DFT results

DFT (PBEsol) gives Lu2AlGaB8 (space group Amm2) a cell volume of 234.7 Å³ and a number of formula units Z of 2.
r2SCAN meta-GGA gives triclinic PbTiGeO₅ (space group P1, #1) a cell volume V of 204.8 Å³ and a number of atoms in the cell of 16.
MACE-MPA-0 (a learned potential that was trained on PBE), at its own relaxed structure and not DFT's predicts that AlB2-type vanadium diboride has a cell volume of 23.49 Å³ and a number of formula units Z of 1.
r2SCAN meta-GGA gives monoclinic SrMnO₂ (space group P2/c, #13) a unit cell volume (8 atoms) of 118.6 Å³.
r2SCAN+D3(BJ) predicts that trigonal Hf₄ZrSe₁₀ (space group P3̄m1, #164) has a unit cell volume of 377.5 Å³ and a number of formula units Z of 1.
r2SCAN meta-GGA predicts that rhombohedral ScInO₃ (space group R3̄, #148) has a conventional cell volume (hexagonal axes) of 369.1 Å³, a number of formula units Z of 6 and a volume per atom of 12.30 Å³.
r2SCAN meta-GGA gives monoclinic CeZr₁₁O₂₄ (space group Cm, #8) a cell volume V of 826.6 Å³ and a number of formula units Z of 2.
PET-OMAD-S (machine-learned potential) predicts that rhombohedral GST124 (space group R3̄m, #166) has a cell volume (hexagonal axes, Z = 3) of 604.4 Å³.